According to PBEsol, CdTe has a unit cell volume (Z = 4) of 270.8 Å³.

At the PET-MAD-S 1.6 (machine-learned potential) level, Na4BrF3 [Pm-3m] shows a unit cell volume of 134.3 Å³ and a number of atoms in the cell of 8.

According to r2SCAN, La3PuO8 [#63] has a unit cell volume of 711.8 Å³ and a number of formula units Z of 4.

At the MACE-MPA-0 (machine-learned potential) level, Sr2ZrAu3Sb4 [#115] shows a unit cell volume of 265.2 Å³, a number of atoms in the cell of 10 and a volume per atom of 26.52 Å³.

At the vdW-DF2 level, AlSeF [#2] shows a unit cell volume (Z = 2) of 124.5 Å³ and a volume per atom of 20.75 Å³.

According to PBE+U, InCo3Ga2O9 [#63] has a unit cell volume (Z = 4) of 657.0 Å³ and a volume per atom of 10.95 Å³.

According to r2SCAN, Si3B22C4 [#8] has a unit cell volume of 464.6 Å³ and a number of atoms in the cell of 58.

At the r2SCAN level, MnNi6Al [#225] shows a unit cell volume (32 atoms) of 353.6 Å³.